Calculated properties

* Pd2AgSn (P4/mmm, #123): PBEsol+DMFT electronic heat capacity coefficient γ 3.936 mJ/(mol K²)
* Ta3Mn2Rh (P4/mmm): DFT-r2SCAN energy above hull 95 meV/atom, cohesive energy 6.14 eV/atom, states at Fermi level 0.58 per eV per atom, unenhanced Sommerfeld coefficient 8.16 mJ/(mol K²), density 14.22 g/cm³, formation energy with spin-orbit coupling -0.194 eV/atom
* Al5RhPt2 (P3m1): PBEsol+DMFT electronic heat capacity coefficient γ 8.496 mJ/(mol K²)
* Cr4NiGa3 (P-4m2, #115), double counting: fixed, bands: pbesol, kelvin: 600: PBEsol+DMFT at 600 K with a fixed double counting magnetic ions' share of the states at the poorer edge of the gap by DMFT, taken as 0 if there is no gap or a wide band sets it 0.00 %, electronic heat capacity coefficient by DMFT 72 mJ/(mol K²)
* Ni4ZnSi (C2/m, #12): DFT-r2SCAN energy above hull 92 meV/atom, cohesive energy 4.41 eV/atom, states at Fermi level 0.53 per eV per atom, unenhanced Sommerfeld coefficient 7.44 mJ/(mol K²), density 8.32 g/cm³
* SrNiSn3 (Fmm2, #42): PBEsol+DMFT electronic heat capacity coefficient γ 4.165 mJ/(mol K²)
* MnNb4C2S4 (P2/m): DFT-r2SCAN energy above hull 11 meV/atom, cohesive energy 6.14 eV/atom, states at Fermi level 0.29 per eV per atom, unenhanced Sommerfeld coefficient 7.5 mJ/(mol K²), density 5.66 g/cm³
* amorphous tin zinc oxide (Zn/(Sn+Zn) = 0.31): r2SCAN+rVV10 (remark: a learned potential made the glass) vibrational entropy at 300 K 2.48 k_B per atom, zero-point energy 66.2 meV/atom
* Ta2V3 (Fmmm, #69), at 12 GPa: PBEsol+DMFT electronic heat capacity coefficient γ 17.805 mJ/(mol K²)
* Cs3Ag2PuBr9 (P-3m1, #164): r2SCAN+rVV10 energy above hull 15 meV/atom, cohesive energy 3.23 eV/atom, states at Fermi level 0.31 per eV per atom, unenhanced Sommerfeld coefficient 11.1 mJ/(mol K²), density 5.08 g/cm³, formation energy with spin-orbit coupling -1.518 eV/atom
* LiSr3IrO6 (C2/c, #15): DFT-r2SCAN isochoric heat capacity (50 K) 40 J/(mol K), isochoric heat capacity (100 K) 109 J/(mol K), isochoric heat capacity (200 K) 190 J/(mol K), isochoric heat capacity (298 K) 227 J/(mol K), isochoric heat capacity (600 K) 261 J/(mol K), isochoric heat capacity (1000 K) 270 J/(mol K)
* SrInSn (P63/mmc): DFT-r2SCAN energy above hull 0.0 meV/atom, cohesive energy 3.12 eV/atom, states at Fermi level 0.12 per eV per atom, unenhanced Sommerfeld coefficient 0.81 mJ/(mol K²), density 5.63 g/cm³, formation energy with spin-orbit coupling -0.636 eV/atom